Calculated properties

PET-OMat (a learned potential that was trained on PBE), at its own relaxed structure and not DFT's gives tetragonal diiron boride a conventional cell volume of 108.4 Å³ and a number of formula units Z of 4. r2SCAN predicts that SnNbF$_6$ (space group C2/m, #12) has a cell volume V of 302.9 Å³ and a number of formula units Z of 2. MACE-MPA-0 (machine-learned potential) predicts that CoSi (space group Pnma) has a unit cell volume (Z = 4) of 92.66 Å³. GAM gives Cs$_2$KMoBrF$_5$ (space group I4mm, #107) a unit cell volume of 500.0 Å³ and a number of formula units Z of 2. r2SCAN gives KNaLa$_2$TiVO$_8$ (space group P4mm, #99) a conventional cell volume (14 atoms) of 189.8 Å³ and a volume per atom of 13.56 Å³. PET-OMat-S (machine-learned potential) predicts that PdNi$_3$Ge$_2$Si$_2$ (space group Pm, #6) has a volume of the unit cell of 109.4 Å³ and a number of atoms in the cell of 8. r2SCAN gives Cs2Fe2AuO3 (space group P63) a cell volume V (Z = 2) of 380.5 Å³ and a volume per atom of 23.78 Å³. rVV10 gives Sn2HgO2Cl2 (space group C2/m) a cell volume (Z = 2) of 306.2 Å³. PET-OMat-S (machine-learned potential) gives theta-alumina a unit cell volume of 193.0 Å³ and a number of formula units Z of 4. r2SCAN predicts that ZnMo2O5 (space group P3m1) has a unit cell volume (Z = 8) of 704.0 Å³. r2SCAN predicts that TaW3 (space group Fm-3m) has a unit-cell volume (Z = 4) of 260.8 Å³. PBEsol predicts that PbGe$_4$S$_3$Te$_2$ (space group I4mm, #107) has a cell volume of 484.1 Å³, a number of atoms in the cell of 20 and a volume per atom of 24.21 Å³. r2SCAN predicts that MgLa$_2$VO$_6$ (space group R$\bar{3}$, #148) has a volume of the unit cell (hexagonal axes, 30 atoms) of 356.7 Å³. HSE06 predicts that TlCO₂H (space group No. 52) has a volume of the conventional unit cell (20 atoms) of 351.5 Å³. GFN1-xTB (tight binding) predicts that Ga2AlAs3 (space group F222) has a volume of the conventional unit cell of 453.7 Å³ and a number of formula units Z of 4. PET-OMAD-S (machine-learned potential) gives Ca$_2$SnO$_4$ (calcium orthostannate) (space group I4/mmm, #139) a conventional cell volume of 191.1 Å³, a number of atoms in the cell of 14 and a volume per atom of 13.65 Å³.